Simulation summary

At the r2SCAN level, Sc4SnSe3 in I4/mmm shows a resistivity times mean free path along worst axis of 17.6 ×10⁻¹⁶ Ω m². At the r2SCAN level, Nb3N in Pnma shows a resistivity times mean free path along worst axis of 63.4 ×10⁻¹⁶ Ω m². At the r2SCAN level, Ba2Zn3Al2 in C2/m shows a resistivity times mean free path along worst axis of 23.0 ×10⁻¹⁶ Ω m². At the r2SCAN level, Zn12InAl6 in R-3m shows a resistivity times mean free path along worst axis of 14.2 ×10⁻¹⁶ Ω m². According to r2SCAN, La3ScMg2 in Cmmm has a resistivity times mean free path along worst axis of 24.6 ×10⁻¹⁶ Ω m² and a spin polarisation of current of 1 %. At the r2SCAN level, Y5Mo2C7 in Cmmm shows a resistivity times mean free path along worst axis of 90.5 ×10⁻¹⁶ Ω m². According to r2SCAN, Ba5YO6 in C2/m has a resistivity times mean free path along worst axis of 63.2 ×10⁻¹⁶ Ω m². At the r2SCAN level, Y2Ni5P3 in Cmc2_1 shows a resistivity times mean free path along worst axis of 79.1 ×10⁻¹⁶ Ω m². According to r2SCAN, Pd2PtGa in P4/mbm has a resistivity times mean free path along worst axis of 11.8 ×10⁻¹⁶ Ω m². At the r2SCAN level, Gd3Ni7B2 in P6_3/mmc shows a resistivity times mean free path along worst axis of 25.3 ×10⁻¹⁶ Ω m² and a spin polarisation of current of 14 %. At the r2SCAN level, YGaSn2 in I4/mmm shows a resistivity times mean free path along worst axis of 18.9 ×10⁻¹⁶ Ω m². According to r2SCAN, Zr2SeS2 in C2/m has a resistivity times mean free path along worst axis of 25.5 ×10⁻¹⁶ Ω m². At the r2SCAN level, Ca3Pd in Pnma shows a resistivity times mean free path along worst axis of 35.2 ×10⁻¹⁶ Ω m². At the r2SCAN level, V3W2Mo3 in Immm shows a resistivity times mean free path along worst axis of 10.5 ×10⁻¹⁶ Ω m². According to r2SCAN, Zr6AgO in P-1 has a resistivity times mean free path along worst axis of 28.6 ×10⁻¹⁶ Ω m². At the r2SCAN level, WCrAl2 in P4mm shows a resistivity times mean free path along worst axis of 34.9 ×10⁻¹⁶ Ω m². According to r2SCAN, Fe3Pt in Pmmm has a resistivity times mean free path along worst axis of 11.4 ×10⁻¹⁶ Ω m² and a spin polarisation of current of 64 %. According to r2SCAN, La2CoAgC in P4/mmm has a resistivity times mean free path along worst axis of 28.7 ×10⁻¹⁶ Ω m². At the r2SCAN level, SrPdGa11 in C2/m shows a resistivity times mean free path along worst axis of 17.6 ×10⁻¹⁶ Ω m². According to r2SCAN, Fe2Ni6Ir in C2/m has a resistivity times mean free path along worst axis of 15.1 ×10⁻¹⁶ Ω m² and a spin polarisation of current of 68 %. According to r2SCAN+rVV10, Ag3TcI2Cl6 in C2/m has a resistivity times mean free path along worst axis of 143 ×10⁻¹⁶ Ω m² and a spin polarisation of current of 97 %. At the r2SCAN level, Y3Mg3PdAu2 in P-62m shows a resistivity times mean free path along worst axis of 23.6 ×10⁻¹⁶ Ω m². According to r2SCAN, Cu2ZrGe in Cmcm has a resistivity times mean free path along worst axis of 24.4 ×10⁻¹⁶ Ω m². According to r2SCAN, HfNbAl2 in P4/mmm has a resistivity times mean free path along worst axis of 11.3 ×10⁻¹⁶ Ω m².